Computed values

With r2SCAN, we obtain for Li3AlP2 (space group P-4m2) (temperature: 600, doping: 20) a theoretical CBM − VBM energy difference with spin-orbit interaction (negative for overlap) of 1.67 eV.